| Crystal | Symmetry | Functional | Calculated energy band gap [eV] |
|---|---|---|---|
| tetragonal yttrium ruthenium fluoride Y2RuF2 | I4/mmm | HSE06 hybrid DFT | 0.00 |
| monoclinic cerium gallium telluride CeGaTe2 | P2_1/m | HSE06 hybrid DFT | 1.53 |
| monoclinic silver copper sulfide AgCuS6 | C2/m | HSE06 hybrid DFT | 0.00 |
| monoclinic C10H10Cl4MnN2 | C2/c | HSE06 hybrid DFT | 1.96 |
| orthorhombic TlPS3 | Immm | HSE06 hybrid DFT | 2.73 |
| monoclinic PbSi3O8 | P2/m | PBEsol+D3(BJ) | 1.35 |
| monoclinic barium calcium lanthanum selenide BaCaLa2Se4 | P2/m | HSE06 hybrid DFT | 0.00 |
| trigonal palladium zirconium oxide Pd2ZrO6 | P-31m | HSE06 hybrid DFT | 2.81 |